Crystal  Symmetry  Functional  Result
MgAs₂O₄  No. 135  r2SCAN  main component Vzz of the EFG tensor at Mg 1.99 ×10²¹ V/m²; EFG asymmetry parameter η at the Mg site 0.38; absolute value of eQV_zz/h at the magnesium nucleus 9.58 MHz; highest pure quadrupole resonance frequency of magnesium 2.80 MHz; main component Vzz of the EFG tensor at As -29.3 ×10²¹ V/m²; EFG asymmetry parameter η at the As site 0.17
iron digermanide  No. 12  r2SCAN  main component Vzz of the EFG tensor at Fe 2.22 ×10²¹ V/m²; EFG asymmetry parameter η at the Fe site 0.40
NdPdScTe₃  No. 11  r2SCAN+rVV10  main component Vzz of the EFG tensor at Pd 2.03 ×10²¹ V/m²; EFG asymmetry parameter η at the Pd site 0.34; absolute value of eQV_zz/h at the palladium nucleus 32.3 MHz; highest pure quadrupole resonance frequency of palladium 9.50 MHz; main component Vzz of the EFG tensor at Sc 0.64 ×10²¹ V/m²; EFG asymmetry parameter η at the Sc site 0.94
KTlAl₂Br₈  No. 148  r2SCAN+rVV10  main component Vzz of the EFG tensor at Al -0.38 ×10²¹ V/m²; EFG asymmetry parameter η at the Al site 0.00; absolute value of eQV_zz/h at the aluminum nucleus 1.33 MHz; highest pure quadrupole resonance frequency of aluminum 0.399 MHz
LiPtF₆  No. 148  r2SCAN  main component Vzz of the EFG tensor at Li -0.02 ×10²¹ V/m²; main component Vzz of the EFG tensor at F 21.8 ×10²¹ V/m²; EFG asymmetry parameter η at the F site 0.19
AgAu₃Ga  No. 11  r2SCAN  main component Vzz of the EFG tensor at Ag -2.48 ×10²¹ V/m²; main component Vzz of the EFG tensor at Ga -3.46 ×10²¹ V/m²; EFG asymmetry parameter η at the Ga site 0.87; absolute value of eQV_zz/h at the gallium nucleus 14.3 MHz; highest pure quadrupole resonance frequency of gallium 7.99 MHz
Pt₂NiSi  No. 69  r2SCAN  main component Vzz of the EFG tensor at Ni -5.21 ×10²¹ V/m²; EFG asymmetry parameter η at the Ni site 0.85; absolute value of eQV_zz/h at the nickel nucleus 20.4 MHz; highest pure quadrupole resonance frequency of nickel 11.4 MHz; main component Vzz of the EFG tensor at Si -2.39 ×10²¹ V/m²; EFG asymmetry parameter η at the Si site 0.44
dry ice (carbon dioxide)  -  r2SCAN+rVV10  main component Vzz of the EFG tensor at C -3.60 ×10²¹ V/m²; EFG asymmetry parameter η at the C site 0.00; main component Vzz of the EFG tensor at O 7.36 ×10²¹ V/m²; EFG asymmetry parameter η at the O site 0.00; absolute value of eQV_zz/h at the oxygen nucleus 4.56 MHz; highest pure quadrupole resonance frequency of oxygen 1.37 MHz